We ran DFT (PBEsol) on Al3Ga2Sb2As3 [Cm] (+0.5% biaxial strain in the (001) plane) and found that its frequency of the lowest Γ-point optical mode (negative values denote imaginary frequencies) is 50.85 cm⁻¹.

When In5As4Sb [R3m] (-1.5% uniaxial strain along [11-20]) is calculated with DFT (PBEsol), the frequency of the lowest Γ-point optical mode (negative values denote imaginary frequencies) is 26.24 cm⁻¹.

When orthorhombic Cu2 Rb2 S1 Se1 [Amm2] is calculated with r²SCAN+D3(BJ), the frequency of the lowest Γ-point optical mode (negative values denote imaginary frequencies) is 30.50 cm⁻¹, the average high-frequency dielectric constant is 4.137 and the n_avg (long-wavelength limit, mean over directions) is 2.034.

We ran DFT (PBEsol) on rhombohedral Pb3 Se4 Sn2 Te1 [R3m] (+6.75% shear strain between [0001] and [1-100]) and found that its frequency of the lowest Γ-point optical mode (negative values denote imaginary frequencies) is 26.91 cm⁻¹.

We ran DFT (PBEsol) on orthorhombic C4 Hf1 Nb2 W1 [Pmmm] and found that its frequency of the lowest Γ-point optical mode (negative values denote imaginary frequencies) is 106.5 cm⁻¹.

When TiMo3C2N2 [I4/mmm] is calculated with DFT (PBEsol), the frequency of the lowest Γ-point optical mode (negative values denote imaginary frequencies) is -164.7 cm⁻¹.

When fluorite-type NiSi2 (+1% uniaxial strain along [110]) is calculated with r2SCAN meta-GGA, the frequency of the lowest Γ-point optical mode (negative values denote imaginary frequencies) is 312.7 cm⁻¹, the λ is 0.277 and the electron mean free path at 300 K is 13.89 nm.

We ran rVV10 on rhombohedral Ge1 Te1 [R-3m] and found that its frequency of the lowest Γ-point optical mode (negative values denote imaginary frequencies) is 41.10 cm⁻¹.

We ran DFT (PBEsol) on orthorhombic Al1 Ga1 In1 N3 [Pmm2] and found that its frequency of the lowest Γ-point optical mode (negative values denote imaginary frequencies) is 81.99 cm⁻¹.

When tetragonal Al1 H1 O3 Sr2 [I4mm] (at 3 GPa) is calculated with r2SCAN meta-GGA, the frequency of the lowest Γ-point optical mode (negative values denote imaginary frequencies) is 137.7 cm⁻¹, the average high-frequency dielectric constant is 3.556, the n_avg (long-wavelength limit, mean over directions) is 1.886 and the birefringence Δn (ne − no) is 0.026.

When Ni3In [P63/mmc] (+4.5% biaxial strain in the (11-20) plane, other dimensions held) is calculated with DFT (PBEsol), the frequency of the lowest Γ-point optical mode (negative values denote imaginary frequencies) is 79.09 cm⁻¹.

When orthorhombic Ge1 Si1 [Fmmm] (at 2 GPa) is calculated with PET-OMAD-S (machine-learned potential), the frequency of the lowest Γ-point optical mode (negative values denote imaginary frequencies) is 103.5 cm⁻¹.